Calculated properties

NiGa2S4 in P-3m1, (0001) facet, terminated by S over Ga / r2SCAN+rVV10 / shift of the outer S atoms toward the vacuum, relative to the slab midplane: 0.00 angstrom
SrAl2H2 in P-3m1, (01-11) facet, terminated by H over Al / r²SCAN / shift of the outer H atoms toward the vacuum, relative to the slab midplane: 0.02 angstrom
BaAl4Sb2O12 in I4/m, (100) facet, terminated by a half layer of Ba over 2 O / r²SCAN / shift of the outer Ba atoms toward the vacuum, relative to the slab midplane: -0.28 angstrom
CdGeN2 in I-42d, (110) facet, terminated by N over CdGe / r²SCAN / shift of the outer N atoms toward the vacuum, relative to the slab midplane: 0.09 angstrom
Sc5Bi3S in P63/mcm, (0001) surface, ending in half a plane of Sc2S over Sc3Bi3 / r²SCAN / shift of the outer Sc atoms toward the vacuum, relative to the slab midplane: -0.21 angstrom / shift of the outer S atoms toward the vacuum, relative to the slab midplane: -0.10 angstrom
LaPtZn3 in Cmcm, (101) facet, terminated by a half layer of LaPtZn over Zn / r²SCAN / shift of the outer La atoms toward the vacuum, relative to the slab midplane: -0.42 angstrom / shift of the outer Pt atoms toward the vacuum, relative to the slab midplane: -0.41 angstrom / shift of the outer Zn atoms toward the vacuum, relative to the slab midplane: -0.11 angstrom
Ir2Al5 in P63/mmc, (10-11) surface, ending in half a plane of Al over Al and 2 Ir / r²SCAN / shift of the outer Al atoms toward the vacuum, relative to the slab midplane: -0.07 angstrom
CuMnVO4 in Cmcm, (100) facet, terminated by a half layer of O over CuMnVO2, 2 O and CuMnVO2 / r2SCAN+U / shift of the outer O atoms toward the vacuum, relative to the slab midplane: -0.26 angstrom
Ti6In2N in I4/mmm, (101) surface, ending in Ti over Ti2In / r²SCAN / shift of the outer Ti atoms toward the vacuum, relative to the slab midplane: -0.04 angstrom
Er(OH)3 in P63/m, (10-11) facet, terminated by a half layer of H over O, a half layer of H and O / r²SCAN / shift of the outer H atoms toward the vacuum, relative to the slab midplane: 0.37 angstrom
alpha-cristobalite SiO2, (100) facet, terminated by O over Si / r²SCAN / shift of the outer O atoms toward the vacuum, relative to the slab midplane: -0.18 angstrom
C30H26Cu3N4O10 in P-1, (010) facet, terminated by H (out of 4 H) over a half layer of H, C, C, a half layer of H, C, 3 H (out of 4 H) and C / r2SCAN+rVV10 / shift of the outer H atoms toward the vacuum, relative to the slab midplane: -0.19 angstrom